Computed values

Within r²SCAN+D3(BJ), cobalt dioxide (CoO2) (space group R-3m, No. 166) (remark: other calculations of this phase find no net moment) is found to have a magnetic moment of 1.00 μB per formula unit.
PdNi6Co3Sn2 (space group P-3m1) was studied in r²SCAN (remark: another spin order may be lower), where its net moment equals 7.40 μB/formula unit.
ThOsC2 (space group Amm2, No. 38) was studied in r²SCAN+rVV10, where its total magnetic moment equals 0.00 μB/formula unit.
AgAuInGaTe4 (space group I-4, No. 82) was studied in HSE06+D3, where its total magnetic moment equals 0.00 μB per formula unit.
Within PBEsol, FeMnAl2 (space group P4/mmm, No. 123) (remark: other calculations of this phase find no net moment) is found to have a net magnetic moment of 2.49 μB/formula unit.
SrFeSi2O6 (space group P-1, No. 2) was studied in r²SCAN+U, where its total magnetic moment equals 0.00 μB per formula unit.
Within r²SCAN+rVV10, Mg3Se2S (space group P-3m1) is found to have a net magnetic moment of 0.00 μB per formula unit.
Cr2Pd4AgAu (space group I4/mmm, No. 139) was studied in r²SCAN (remark: another spin order may be lower), where its total magnetic moment per formula unit equals 7.44 μB.
Within r²SCAN, La3Co2In3 (space group C2/m, No. 12) is found to have a total magnetic moment of 0.00 μB per formula unit.
Co2Ni2PdZn5 (space group P4/mmm, No. 123) was studied in r²SCAN, where its net magnetic moment equals 3.33 μB per formula unit.
Within r²SCAN, GeMoO4 (space group P2/c, No. 13) is found to have a magnetic moment of 0.00 μB/formula unit.
Within r²SCAN, Zr4CoCu3 (space group Pmm2, No. 25) is found to have a total spin moment of 0.00 μB/formula unit.
lithium osmate (LiOsO3) (space group Pnma, No. 62) was studied in r²SCAN, where its magnetic moment equals 0.00 μB per formula unit.
η-Nb3Cr3C was studied in r²SCAN, where its total magnetic moment per formula unit equals 0.00 μB.
Within r²SCAN, Lu2ScRhC4 (space group C2/m, No. 12) is found to have a magnetic moment of 0.00 μB/formula unit.
CsSn2I5 (space group I4/mcm) was studied in r²SCAN+rVV10, where its net moment per formula unit equals 0.00 μB.